Task: estimate the r²SCAN+rVV10 result for spinel CdAl₂O₄ (No. 227).
Answer: volume 10 Å³ per atom

Q: What does r²SCAN+rVV10 give for VP₂S₆ (No. 1)?
A: The electron mass within layers is 2.1 m_e, the electron density of states mass is 2.1 m_e, the effective density of conduction states at 300 K is 7.5e+19 per cm³, the distance to the next conduction band of its spin is 0.16 eV, the distance to the conduction bottom of the other spin is 0.84 eV and the hole mass is 2.6 m_e.

Task: estimate the DFT-r2SCAN result for YBiCu₂O₂S₂ (No. 99).
Answer: mean phonon frequency (Y) 170 cm-1, mean phonon frequency (Bi) 102 cm-1, mean phonon frequency (Cu) 92 cm-1, mean phonon frequency (O) 411 cm-1 and mean phonon frequency (S) 219 cm-1

Q: What does r²SCAN with HSE06 band edges give for ErAu on AlGaN2(10-10) (remark: this method failed its lab check; 4f levels left out)?
A: The electron barrier is 1.70 eV and the hole barrier is 2.48 eV.